DFT results

Task: estimate the r²SCAN + SOC result for Cs3KTh2S6 (space group C2/m).
Answer: valence spin splitting 0.00 meV, valence spin splitting coefficient α 0.00 eV Å, conduction spin splitting 0.00 meV and conduction spin splitting coefficient α 0.00 eV Å